{"compound": "Sn2TeSe", "space_group": "P4/mmm", "method": "GGA-PBEsol", "remark": "doubtful: the cell and its end members may not have kept one structure", "mixing enthalpy with respect to Fm-3m SnTe and Fm-3m SnSe [meV per atom]": 32.23}
{"compound": "CCdN2", "space_group": "No. 166", "system": "compare: mixture", "method": "DFT-LDA", "calculated LDA band gap [eV]": 2.21}
{"compound": "Cl2HLi", "space_group": "No. 113", "method": "r2SCAN+rVV10", "volumetric mass density [g/cm^3]": 1.84, "E_hull (compound itself excluded from the hull) [meV per atom]": 45, "E_coh per atom [eV atom⁻¹]": 2.97}
{"compound": "RbSTl", "space_group": "No. 62", "method": "r2SCAN+rVV10", "net magnetization [μB/atom]": 0.00}
{"compound": "Li2MgPt4Zn", "space_group": "No. 123", "method": "r²SCAN", "enthalpy of formation [eV atom⁻¹]": -0.66}
{"compound": "fcc Ni", "method": "GGA-PBE", "volumetric mass density [g/cm^3]": 8.95, "E_hull (compound itself excluded from the hull) [meV per atom]": 0, "E_coh per atom [eV atom⁻¹]": 4.76, "total density of states (TDOS) at EF [per eV per atom]": 1.70, "expt.": "density 8.9 g/cm³ (cubic, 293 K), cohesive energy 102.8 kcal/mol (fcc, heat of sublimation)"}
{"compound": "BaFe2O5Sm", "space_group": "No. 123", "method": "HSE", "remark": "4f levels left out", "calculated minimum direct band gap [eV]": 1.68}
{"compound": "Pb5S8Zn8", "space_group": "No. 156", "method": "r²SCAN", "width of the photon-energy range with indefinite permittivity [eV]": 0.21, "chroma in the L*a*b* color space": 5, "CIE 1976 lightness (L*)": 72, "CIE a*": 1, "CIELAB yellow-blue coordinate b*": 5, "minimum plasma energy over polarizations [eV]": 0.00}